{"formula": "EuNi(OH)2Cl2", "sg": "P3m1", "xc": "r²SCAN+U+rVV10", "magnetic moment [μB per atom]": 0.62}
{"formula": "Bi₃In₃S₈", "sg": "R3̄m", "xc": "HSE06 + spin-orbit coupling", "undoped Seebeck coefficient (a, 300 K) [μV/K]": -5, "undoped Seebeck coefficient (a, 600 K) [μV/K]": -7, "undoped Seebeck coefficient (a, 900 K) [μV/K]": -9, "undoped Seebeck coefficient (c, 300 K) [μV/K]": -3, "undoped Seebeck coefficient (c, 600 K) [μV/K]": -6, "undoped Seebeck coefficient (c, 900 K) [μV/K]": -8}
{"formula": "SrZnAsF", "sg": "P4/nmm", "case": "electrons", "xc": "r²SCAN + spin-orbit coupling", "remark": "The undoped crystal's own electrons and holes change the coefficient by 10 μV/K or more up to 10¹⁸ per cm³ at 900 K, and the second set's often at heavier doping and lower temperature too. Those values hang on the gap, and on giving electrons and holes the same relaxation time. r2SCAN usually makes a gap too narrow. HSE06 gives these bands a gap of 1.42 eV", "Seebeck coefficient at 900 K (doping 1e+18 per cm³) [μV/K]": -496, "Seebeck coefficient at 900 K (doping 1e+19 per cm³) [μV/K]": -319, "Seebeck coefficient at 900 K (doping 1e+20 per cm³) [μV/K]": -135}
{"formula": "Hg3SSe2", "sg": "Imm2", "xc": "PBEsol", "remark": "without LO-TO splitting", "highest zone-center phonon [cm⁻¹]": 249}
{"formula": "Ga₃Al₂P₃S₃", "sg": "Pmm2", "case": "Mg_Al defect", "xc": "r²SCAN with HSE06 band edges", "remark": "further charges may be stable", "unpaired electrons (charge 0)": 1, "unpaired electrons (charge -1)": 0.00}
{"formula": "V3As2O9", "sg": "P4bm", "xc": "r²SCAN+U+rVV10", "vibrational free energy (50 K) [meV/atom]": 74, "vibrational free energy (100 K) [meV/atom]": 73, "vibrational free energy (200 K) [meV/atom]": 65, "vibrational free energy (298 K) [meV/atom]": 49, "vibrational free energy (600 K) [meV/atom]": -32, "vibrational free energy (1000 K) [meV/atom]": -193}
{"formula": "cobalt triphosphide skutterudite", "xc": "BEEF-vdW", "bulk modulus [GPa]": 140, "lab value": "bulk modulus = 152 GPa (skutterudite)"}
{"formula": "Hg₃Zn₃Se₄Te₂", "sg": "P3m1", "case": "+3% (0001) biaxial strain, out-of-plane dimension fixed", "xc": "r²SCAN", "energy relative to the unstrained cell [meV/atom]": 16.45, "mean in-plane stress, positive in tension [GPa]": 3.005}
{"formula": "FePt₂O₆", "sg": "P3̄1m", "xc": "r²SCAN", "rms displacement along one axis at 0 K (Fe) [Å]": 0.043, "rms displacement along one axis at 0 K (Pt) [Å]": 0.025, "rms displacement along one axis at 0 K (O) [Å]": 0.052}
{"formula": "RbSrZnCl₅", "sg": "C2/c", "xc": "r²SCAN + spin-orbit coupling", "valence spin splitting [meV]": 0.00, "valence spin splitting coefficient α [eV Å]": 0.00, "conduction spin splitting [meV]": 0.00, "conduction spin splitting coefficient α [eV Å]": 0.00}
{"formula": "PdPt₁₄Ge", "sg": "Cmmm", "xc": "r²SCAN", "electrons per atom (filled shells, Pd 4d)": 9.2, "band centre from the Fermi level (filled shells, Pd 4d) [eV]": -3.03, "electrons per atom (filled shells, Pt 5d)": 8.9, "band centre from the Fermi level (filled shells, Pt 5d) [eV]": -3.35, "electrons per atom (filled shells, Ge 4s)": 1.5, "band centre from the Fermi level (filled shells, Ge 4s) [eV]": -9.09}
{"formula": "K₂W₃O₉(TeO₃)", "sg": "P2₁/c", "xc": "r²SCAN", "formation energy [eV per atom]": -2.16}
{"formula": "Lu5ScBi3Te3", "sg": "Cm", "xc": "PET-OMAD-S (machine-learned potential)", "highest zone-centre vibration of the computed cell [cm⁻¹]": 181.2}
{"formula": "ZnMn₂O₄ (zinc manganite)", "sg": "Cm", "xc": "r²SCAN+U", "electron effective mass [electron masses]": 1.60}
{"formula": "α-BaHf(PO₄)₂", "case": "K_Ba defect, Δμ at the growth limit of lowest defect ΔHf", "xc": "r²SCAN with HSE06 band edges", "remark": "further charges may be stable", "formation energy with Fermi level in mid gap [eV]": -0.21}
{"formula": "Fe3Pt4Cu", "sg": "P4/mmm", "xc": "r²SCAN+DMFT at 600 K with a fixed double counting", "magnetic ions' share of the states at the poorer edge of the gap by DMFT, taken as 0 if there is no gap or a wide band sets it [%]": 0.00}